formula	space group	case	method	remark	result
C2H18MgN2O12S2	P-1	-	r2SCAN+rVV10	-	quadrupole coupling size (Mg) 1.89 MHz; highest NQR line (Mg) 0.501 MHz; field gradient Vzz (C) 3.49 ×10²¹ V/m²; field gradient's asymmetry (C) 0.37; field gradient Vzz (S) 1.10 ×10²¹ V/m²; field gradient's asymmetry (S) 0.49
MgCdZn2Te4	I-42m	Li on Zn's site, in the growth that favours it most	r2SCAN+rVV10 with HSE06 band edges	-	formation energy with Fermi level in mid gap 0.00 eV
rutile-type VF2	-	-	HSE	-	sizes of the largest moments within atomic spheres (V) 2.28 μB
trigonal NiCuAl3 intermetallic	P3m1	-	r²SCAN	-	bulk modulus 132 GPa
amorphous Si0.52Al0.48O1.76	-	-	r²SCAN	a learned potential made the glass	static dielectric constant 5.675
trigonal Cd3ZnS3Te	P3m1	(0001) biaxial strain, ε_∥ = +3%, ε_⊥ = 0	PET-OMat-S (machine-learned potential)	-	lowest optical phonon at the zone centre (negative if imaginary) 29.89 cm⁻¹
Ca2Pt4SnGe3	P-4m2	-	r²SCAN	-	volume 19.6 Å³ per atom
triclinic Mn2NiZn9 intermetallic	P-1	-	r²SCAN	-	mean Bader basin volume (Mn) 12.7 Å³; mean Bader basin volume (Ni) 13.6 Å³; mean Bader basin volume (Zn) 13.8 Å³
rhombohedral CaAl6(SO4)4(OH)12	R-3m	(0001) face, terminated by O (out of 4 O), with S, 3 O (out of 4 O) and 3 H beneath	r2SCAN+rVV10	-	cleavage energy 52.9 meV/Å²; empty surface states below conduction bottom 0.15 eV; tensile surface stress averaged over directions 0.0 N/m
tetragonal La3Al2 intermetallic	P4/mbm	-	r²SCAN	-	absorption of a small sphere in water (400 to 700 nm) 24 μm²/μm³; absorption of a small sphere in water (700 to 1350 nm) 5.5 μm²/μm³
trigonal Ti2NbAl3 intermetallic	P-3m1	-	r²SCAN	-	phonon-limited resistivity at 300 K 40.5 μΩ cm
Rb3Li2VF9	C2/m	-	r2SCAN+U	-	quadrupole coupling size (V) 14.1 MHz; highest NQR line (V) 3.02 MHz